DFT results

BaFe₂Se₃ in Pnma, No. 62 / PBE+U / cell volume: 658.3 Å³ / number of formula units Z: 4